formula & space group & lab value & method & result \\
\hline
SrGd2Se4 & I-42d & - & r²SCAN & shear modulus of elasticity 30 GPa; elastic modulus 76 GPa \\
Zr$_{3}$Cu$_{2}$Si$_{4}$ & C2/m & - & r²SCAN & shear modulus of elasticity 85.0 GPa; elastic modulus 214 GPa; Poisson's ratio ν 0.26; density ρ 6.01 g/cc; bulk modulus of elasticity 149 GPa; universal elastic anisotropy index 0.28 \\
Ag$_{3}$As$_{11}$ & Cm & - & r2SCAN+rVV10 & shear modulus of elasticity 21.9 GPa; elastic modulus 56.7 GPa; Poisson's ratio ν 0.30; density ρ 5.57 g/cc; bulk modulus of elasticity 45.1 GPa; universal elastic anisotropy index 0.70 \\
Ti2O3 & P-1 & Ti2O3 (R-3c): shear modulus 94.5 GPa, bulk modulus 207.6 GPa (adiabatic); Ti2O3 (hexagonal, R-3c): density 4.6 g/cm³ (theoretical density); Ti2O3 (α-Al2O3 type, R-3c): Poisson's ratio 0.302 (296 K, Hill average of single-crystal constants, ultrasonic pulse) & r2SCAN+U & shear modulus of elasticity 72.3 GPa; elastic modulus 191 GPa; Poisson's ratio ν 0.32; density ρ 4.40 g/cc; bulk modulus of elasticity 174 GPa; universal elastic anisotropy index 0.54 \\
K$_{2}$SrP$_{4}$O$_{12}$ & I$\bar{4}$ & density 2.838 g/cm³ (tetragonal, X-ray diffraction) & r²SCAN & shear modulus of elasticity 23.5 GPa; elastic modulus 55.4 GPa; Poisson's ratio ν 0.18; density ρ 2.84 g/cc; bulk modulus of elasticity 28.7 GPa; universal elastic anisotropy index 0.13 \\
Pd2Cu7 & P-31m & - & r²SCAN & shear modulus of elasticity 54.9 GPa; elastic modulus 149 GPa; Poisson's ratio ν 0.35; density ρ 9.82 g/cc; bulk modulus of elasticity 168 GPa; universal elastic anisotropy index 1.5 \\
V$_{2}$WZn & P4/mmm & - & r²SCAN & shear modulus of elasticity 102 GPa; elastic modulus 255 GPa; Poisson's ratio ν 0.25; density ρ 10.2 g/cc; bulk modulus of elasticity 164 GPa; universal elastic anisotropy index 0.22 \\
BeCdZn$_{2}$P$_{8}$ & C2 & - & r2SCAN+rVV10 & shear modulus of elasticity 45 GPa; elastic modulus 113 GPa \\
MnPo & F$\bar{4}$3m & - & r2SCAN+rVV10 & shear modulus of elasticity 9 GPa; elastic modulus 26 GPa \\
Ca2MgMnSe4 & P2/m & - & r²SCAN & shear modulus of elasticity 35.8 GPa; elastic modulus 89.6 GPa; Poisson's ratio ν 0.25; density ρ 4.27 g/cc; bulk modulus of elasticity 59.9 GPa; universal elastic anisotropy index 0.01 \\
Sc$_{4}$CTe$_{2}$Se & P2/m & - & r²SCAN & shear modulus of elasticity 57.0 GPa; elastic modulus 140 GPa; Poisson's ratio ν 0.23; density ρ 5.27 g/cc; bulk modulus of elasticity 86.0 GPa; universal elastic anisotropy index 0.15 \\
Cs$_{3}$FeO$_{3}$ & P2$_{1}$/c & - & r2SCAN+U & shear modulus of elasticity 11.4 GPa; elastic modulus 30.1 GPa; Poisson's ratio ν 0.32; density ρ 5.00 g/cc; bulk modulus of elasticity 26.8 GPa; universal elastic anisotropy index 0.83 \\